Computed values

formula, symmetry, system, functional, remark, result
SrCaGaGeN, P2_1/m, conduction-band electrons, r²SCAN with spin–orbit coupling, "The undoped crystal's own electrons and holes change the coefficient by 10 μV/K or more up to 10¹⁸ per cm³ at 300 K, up to 10²⁰ at 600 K and up to 10²⁰ at 900 K, and the second set's often at heavier doping and lower temperature too. Those values, of which some even have their sign reversed, hang on the gap, and on giving electrons and holes the same relaxation time. r2SCAN usually makes a gap too narrow. HSE06 gives these bands a gap of 0.49 eV", highest power factor over relaxation time (300 K) 13 ×10¹⁰ W/(m K² s); highest power factor over relaxation time (600 K) 28 ×10¹⁰ W/(m K² s); highest power factor over relaxation time (900 K) 40 ×10¹⁰ W/(m K² s)
HgCd4Se5, R3m, electrons, HSE06 with spin–orbit coupling, -, highest power factor over relaxation time (300 K) 1.1 ×10¹⁰ W/(m K² s); highest power factor over relaxation time (600 K) 3.1 ×10¹⁰ W/(m K² s); highest power factor over relaxation time (900 K) 5.5 ×10¹⁰ W/(m K² s)
PtSnO4, I4_1md, holes, HSE06 with spin–orbit coupling, -, highest power factor over relaxation time (300 K) 13 ×10¹⁰ W/(m K² s); highest power factor over relaxation time (600 K) 18 ×10¹⁰ W/(m K² s); highest power factor over relaxation time (900 K) 20 ×10¹⁰ W/(m K² s)
MgSeO4, Pnma, holes, r²SCAN with spin–orbit coupling, -, highest power factor over relaxation time (300 K) 13 ×10¹⁰ W/(m K² s); highest power factor over relaxation time (600 K) 20 ×10¹⁰ W/(m K² s)
tetragonal diruthenium trisilicide, P-4c2, holes, r²SCAN with spin–orbit coupling, "The undoped crystal's own electrons and holes change the coefficient by 10 μV/K or more up to 10¹⁸ per cm³ at 600 K and up to 10¹⁹ at 900 K, and the second set's often at heavier doping and lower temperature too. Those values hang on the gap, and on giving electrons and holes the same relaxation time. HSE06 gives these bands a gap of 0.87 eV", highest power factor over relaxation time (300 K) 6.6 ×10¹⁰ W/(m K² s); highest power factor over relaxation time (600 K) 17 ×10¹⁰ W/(m K² s); highest power factor over relaxation time (900 K) 27 ×10¹⁰ W/(m K² s)
ZnS2O7, P-1, holes, r²SCAN with spin–orbit coupling, "The holes are so heavy that they may hop rather than move in bands, which the calculation assumes", highest power factor over relaxation time (300 K) 11 ×10¹⁰ W/(m K² s); highest power factor over relaxation time (600 K) 9.6 ×10¹⁰ W/(m K² s); highest power factor over relaxation time (900 K) 9.6 ×10¹⁰ W/(m K² s)
cobalt diphosphide, P2_1/c, holes, HSE06 with spin–orbit coupling, -, "highest power factor over relaxation time (with a coefficient of at least 100 microvolt per K, 300 K) 19 ×10¹⁰ W/(m K² s)"
strontium phosphinate, C2/c, holes, HSE06 with spin–orbit coupling, -, highest power factor over relaxation time (300 K) 11 ×10¹⁰ W/(m K² s); highest power factor over relaxation time (600 K) 18 ×10¹⁰ W/(m K² s); highest power factor over relaxation time (900 K) 18 ×10¹⁰ W/(m K² s)